First-principles data

Li2MgFeO4 (space group C2221), double counting: following, bands: pbesol, kelvin: 600 / PBEsol+DMFT at 600 K / magnetic ions' share of the states at the poorer edge of the gap by DMFT, taken as 0 if there is no gap or a wide band sets it: 38 %
antimony trifluoride (SbF3) (space group Ama2, no. 40), pressure: 0.5 GPa / r2SCAN+D3(BJ) (remark: without LO-TO splitting) / top optical phonon: 575 cm-1
Ba3SrZn2W2O12 (space group R3m, no. 160), lanthanum substituting for barium (La_Ba), 3a site at (0, 0, 0.5) / r2SCAN with HSE06 band edges (remark: further charges may be stable) / emission width at 300 K (hole capture at charge 0): 0.66 eV
La5N4 (space group Immm, no. 71) / DFT (r2SCAN) / density: 6.68 g/cm³ / energy above competing phases: 21 meV/atom / cohesive energy: 5.67 eV/atom / states at Fermi level: 0.40 per eV per atom
CmCoH4 (space group Cmcm, no. 63) / DFT (r2SCAN) / net moment: 0.00 μB per formula unit
diamond-cubic Ge (space group Fd-3m) / a fit to the RPA's screening (on r2SCAN's bands) / inverse range of the screening: 1.21 Å⁻¹
ekanite (Ca2ThSi8O20), niobium substituting for thorium (Nb_Th) / hybrid DFT (HSE06) / transition level above valence band (+1/0): 2.76 eV / transition level below conduction band (+1/0): 4.04 eV
In2Rh2O7 (space group Fd-3m, no. 227) / DFT (r2SCAN) / energy of formation: -1.32 eV/atom
ZnMnIrO6 (space group P-31c, no. 163) / hybrid DFT (HSE06) / calculated band gap: 1.61 eV
silica (SiO2) (space group P6_322, no. 182), uniaxial strain ε = -1.6% along [11-20] / TASK / calculated band gap: 8.62 eV; vs measured: unstrained SiO2 (hexagonal, P3121): band gap 8.9 eV (direct)
MgTeO4 (space group P2/c, no. 13) / DFT (r2SCAN) / shear modulus: 85.5 GPa / Young's modulus: 213 GPa / Poisson ratio: 0.25 / density: 5.43 g/cm³ / hydrostatic bulk modulus: 138 GPa / universal anisotropy index: 0.29
Ba2RhBi6 (space group P-3m1, no. 164) / r2SCAN+rVV10 / calculated band gap with spin-orbit coupling: 0.00 eV